DFT results

Compound & Space group & Method & Result \\
\hline
Y2ZnIn & Fm-3m, no. 225 & DFT-r2SCAN & Re(ε) at 633 nm 1.3; ε″(633 nm) 23 \\
NaBa3MoO6 & C2/c & r2SCAN+U & convex hull distance ΔE_hull 0.0 meV atom⁻¹; density ρ 5.79 g/cm3 \\
LaIr2SnAs & P4/nmm, no. 129 & DFT-r2SCAN & imaginary dielectric function ε2 (interband only) at 0.5 eV 35; imaginary dielectric function ε2 (interband only) at 0.75 eV 25; imaginary dielectric function ε2 (interband only) at 1 eV 29; imaginary dielectric function ε2 (interband only) at 1.25 eV 27; imaginary dielectric function ε2 (interband only) at 1.5 eV 19; imaginary dielectric function ε2 (interband only) at 2 eV 13 \\
Co2HfIn & P4/mmm, no. 123 & DFT-r2SCAN & magnitude of the Co spin magnetic moment with spin-orbit coupling 1.35 μB \\
NpMo2O6 & P42/mnm & r2SCAN+U & resistivity–mean free path product along the worst axis 88.7 ×10⁻¹⁶ Ω m²; spin polarization P of the electric current 100 % \\
P6_3/mmc RhTe(10-10)/Pm-3m SrTiO3(110) interface & - & r2SCAN+rVV10 & shortest film–substrate distance 3.20 Å; interfacial dipole shift -0.61 eV \\
MnNi9Cu2 & P4/mmm, no. 123 & DFT-r2SCAN & net magnetization 0.7 μB per atom \\
MnPdTe & R3m, no. 160 & OFR2 & net magnetization 0.0 μB per atom \\